Simulation summary

Q: What does DFT (PBEsol) give for Pt4Ni5 (space group C2/m)?
A: The cell volume V (Z = 2) is 227.4 Å³ and the volume per atom is 12.63 Å³.

Q: What does GFN1-xTB (tight binding) give for NbWS4 (space group P-3m1) (remark: doubtful: it relaxed to a cell whose proportions differ from the given one's by over 8%)?
A: The cell volume is 200.5 Å³ and the number of atoms in the cell is 12.

Q: What does MACE-MPA-0 (machine-learned potential) give for SbPbO2 (space group P63/mmc)?
A: The volume of the conventional unit cell (8 atoms) is 153.1 Å³ and the volume per atom is 19.13 Å³.

Q: What does HSE12s give for Ba2Au4ZnGaIn2 (space group C222)?
A: The volume of the unit cell (Z = 2) is 503.0 Å³ and the volume per atom is 25.15 Å³.

Q: What does DFT (PBEsol) give for MnAl12 (space group Im-3)?
A: The volume of the conventional unit cell is 408.7 Å³ and the number of atoms in the cell is 26.

Q: What does HSE06 hybrid DFT give for Cd3Hg2S5 (space group Imm2)?
A: The unit-cell volume is 515.2 Å³ and the number of formula units Z is 2.

Task: estimate the r2SCAN meta-GGA result for YTe2 (space group P4/nmm).
Answer: unit-cell volume (Z = 2) 176.3 Å³ and volume per atom 29.38 Å³

Task: estimate the CHGNet 0.3.0 (machine-learned potential) result for zinc-blende GaP (space group F-43m).
Answer: cell volume 166.6 Å³ and number of formula units Z 4

Task: estimate the HSE06 hybrid DFT result for calcium hafnate (CaHfO3) (space group R3c).
Answer: cell volume (hexagonal axes) 391.2 Å³ and number of formula units Z 6

Q: What does DFT (PBEsol) give for Ir4Ge5 (space group P-4c2)?
A: The volume of the unit cell is 578.5 Å³ and the number of atoms in the cell is 36.

Q: What does PET-OMAD-S (machine-learned potential) give for Sc3As2 (space group R-3m)?
A: The cell volume (hexagonal axes) is 649.2 Å³ and the number of atoms in the cell is 30.

Task: estimate the PET-OMat-S (machine-learned potential) result for zinc tungstate (ZnWO4) (space group I41/a).
Answer: volume of the unit cell (Z = 4) 279.8 Å³ and volume per atom 11.66 Å³

Q: What does LC-ωPBE give for Pb4SSeTe2 (space group Pmm2)?
A: The cell volume V is 244.5 Å³, the number of formula units Z is 1 and the volume per atom is 30.56 Å³.

Q: What does DFT (PBE) give for NbAl (space group P4/mmm)?
A: The unit cell volume is 33.69 Å³ and the number of formula units Z is 1.

Q: What does DFT (PBEsol) give for Cd2OSe (space group I-42d)?
A: The unit cell volume (16 atoms) is 341.8 Å³.

Q: What does PET-MAD-S 1.6 (machine-learned potential) give for Ta2MoN3 (space group R32)?
A: The cell volume V (hexagonal axes, 18 atoms) is 189.3 Å³.

Q: What does PBE+D3 give for ZnSc2S4 (space group Fd-3m)?
A: The unit cell volume is 1129 Å³ and the number of atoms in the cell is 56.

Task: estimate the r2SCAN meta-GGA result for FeCo4Ni (space group P3m1).
Answer: unit cell volume (Z = 1) 65.32 Å³

Task: estimate the DFT (PBE) result for Zn8S2Se3Te3 (space group Pm).
Answer: conventional cell volume 397.8 Å³, number of formula units Z 1 and volume per atom 24.86 Å³

Task: estimate the PET-MAD-S 1.6 (machine-learned potential) result for InGa3N4 (space group R3m).
Answer: volume of the unit cell (hexagonal axes) 297.5 Å³, number of formula units Z 3 and volume per atom 12.40 Å³

Task: estimate the HSE06 hybrid DFT result for MnNiCu2 (space group I4/mmm).
Answer: volume of the unit cell (Z = 2) 101.5 Å³

Task: estimate the vdW-DF-cx result for cubic SrHfO3 (space group Pm-3m).
Answer: unit cell volume 69.43 Å³ and number of atoms in the cell 5

Task: estimate the DFT-LDA result for ZrTiCl8 (space group P2).
Answer: cell volume V (10 atoms) 235.2 Å³ and volume per atom 23.52 Å³

Task: estimate the r2SCAN meta-GGA result for cesium antimony iodide (Cs3Sb2I9) (space group P-3m1).
Answer: volume of the conventional unit cell 664.7 Å³ and number of atoms in the cell 14

Q: What does r2SCAN meta-GGA give for CaScCo2Pb2 (space group P-3m1)?
A: The cell volume V (6 atoms) is 125.7 Å³.

Task: estimate the r2SCAN meta-GGA result for RuRh8 (space group I4/mmm).
Answer: unit cell volume 246.6 Å³ and number of formula units Z 2

Task: estimate the rev-vdW-DF2 result for AsSeCl (space group P21/m).
Answer: unit cell volume (6 atoms) 147.0 Å³ and volume per atom 24.50 Å³

Task: estimate the HSE06 hybrid DFT result for strontium metatantalate (SrTa2O6) (space group P-31m).
Answer: unit-cell volume 130.2 Å³ and number of formula units Z 1

Task: estimate the r2SCAN meta-GGA result for Sr2CN2ClBr (space group Cm).
Answer: unit-cell volume 310.6 Å³ and number of atoms in the cell 14

Q: What does r2SCAN meta-GGA give for antiperovskite Ba3SnO (space group Pm-3m)?
A: The unit cell volume (Z = 1) is 163.4 Å³.

Task: estimate the PET-OMat-S (machine-learned potential) result for Cu3Sn (space group P63/mmc).
Answer: unit cell volume (8 atoms) 116.0 Å³

Task: estimate the DFT (PBEsol) result for HfZrW4Mo2C6 (space group Pm).
Answer: cell volume 162.3 Å³ and number of formula units Z 1